DFT results

r2SCAN meta-GGA predicts that Pd$_8$Ga$_2$Al (space group C2/m) has a field gradient Vzz (Ga) of 3.72 ×10²¹ V/m², a field gradient's asymmetry (Ga) of 0.86, a quadrupole coupling size (Ga) of 15.4 MHz, a highest NQR line (Ga) of 8.58 MHz, a field gradient Vzz (Al) of -1.57 ×10²¹ V/m² and a field gradient's asymmetry (Al) of 0.07.
r2SCAN+rVV10 gives Y$_8$BTe$_4$Se$_3$ (space group R-3m) a field gradient Vzz (B) of -0.02 ×10²¹ V/m², a field gradient Vzz (Se) of -1.95 ×10²¹ V/m² and a field gradient's asymmetry (Se) of 0.21.
r2SCAN meta-GGA predicts that ScNb$_5$ (space group Cmmm) has a field gradient Vzz (Sc) of -0.64 ×10²¹ V/m², a field gradient's asymmetry (Sc) of 0.72, a quadrupole coupling size (Sc) of 3.38 MHz and a highest NQR line (Sc) of 0.685 MHz.
r2SCAN meta-GGA predicts that CaFeAl$_9$ (space group P6$_3$/mmc) has a field gradient Vzz (Ca) of -0.90 ×10²¹ V/m², a field gradient's asymmetry (Ca) of 0.00, a quadrupole coupling size (Ca) of 0.890 MHz, a highest NQR line (Ca) of 0.191 MHz, a field gradient Vzz (Fe) of -1.28 ×10²¹ V/m² and a field gradient's asymmetry (Fe) of 0.00.
r2SCAN meta-GGA predicts that La$_7$Pt$_2$Ge$_2$ (space group Imm2) has a field gradient Vzz (Ge) of 5.06 ×10²¹ V/m², a field gradient's asymmetry (Ge) of 0.14, a quadrupole coupling size (Ge) of 24.0 MHz and a highest NQR line (Ge) of 3.99 MHz.
r2SCAN+rVV10 predicts that RbTl2ZrI8 (space group P-1) has a field gradient Vzz (Zr) of 2.02 ×10²¹ V/m², a field gradient's asymmetry (Zr) of 0.75, a quadrupole coupling size (Zr) of 8.58 MHz and a highest NQR line (Zr) of 2.37 MHz.
r2SCAN meta-GGA gives V$_4$Cr$_2$Ga$_3$N$_3$ (space group C2/c) a field gradient Vzz (Cr) of -0.92 ×10²¹ V/m², a field gradient's asymmetry (Cr) of 0.47, a quadrupole coupling size (Cr) of 3.34 MHz and a highest NQR line (Cr) of 1.73 MHz.
r2SCAN meta-GGA predicts that W$_2$Ir$_3$Ga (space group P4/mmm) has a field gradient Vzz (W) of 6.68 ×10²¹ V/m², a field gradient's asymmetry (W) of 0.00, a field gradient Vzz (Ga) of -2.53 ×10²¹ V/m², a field gradient's asymmetry (Ga) of 0.00, a quadrupole coupling size (Ga) of 10.5 MHz and a highest NQR line (Ga) of 5.23 MHz.
r2SCAN+U gives NaCuZr$_2$F$_{11}$ (space group P-1) a field gradient Vzz (Na) of 1.42 ×10²¹ V/m², a field gradient's asymmetry (Na) of 0.38, a quadrupole coupling size (Na) of 3.57 MHz, a highest NQR line (Na) of 1.83 MHz, a field gradient Vzz (Cu) of -25.3 ×10²¹ V/m² and a field gradient's asymmetry (Cu) of 0.35.
r2SCAN meta-GGA gives Sr$_2$RuIrIn$_4$ (space group Amm2) a field gradient Vzz (Ru) of -5.83 ×10²¹ V/m², a quadrupole coupling size (Ru) of 64.8 MHz and a highest NQR line (Ru) of 19.4 MHz.
r2SCAN+rVV10 predicts that Tl$_2$TiBr$_6$ (space group P2$_1$/c) has a field gradient Vzz (Tl) of 4.26 ×10²¹ V/m², a field gradient's asymmetry (Tl) of 0.49, a field gradient Vzz (Ti) of 0.29 ×10²¹ V/m², a field gradient's asymmetry (Ti) of 0.39, a quadrupole coupling size (Ti) of 1.71 MHz and a highest NQR line (Ti) of 0.361 MHz.
r2SCAN+rVV10 gives TlPb$_5$Cl$_{11}$ (space group C2/m) a field gradient Vzz (Tl) of 2.72 ×10²¹ V/m² and a field gradient's asymmetry (Tl) of 0.74.